Calculated properties

Bi₆ZnO₇(PO₄)₂ (C2, no. 5)
functional: r2SCAN
nearest-neighbour bond length d(P–O): 1.52 angstrom
nearest-neighbour bond length d(Zn–O): 1.87 angstrom
nearest-neighbour bond length d(Bi–O): 2.12 angstrom

Tl₃InV₂Cl₉ (C2/m, no. 12)
functional: r²SCAN+U+rVV10
nearest-neighbour bond length d(V–Cl): 2.35 angstrom
nearest-neighbour bond length d(In–Cl): 2.96 angstrom
nearest-neighbour bond length d(Tl–Cl): 3.30 angstrom